Computed values

crystal & space group & functional & wavelength of the reflectance dip [nm] & reflectance at the dip minimum [%] \\
\hline
Ba2ScCmO6 & Fm-3m, no. 225 & r²SCAN & 600 & 9 \\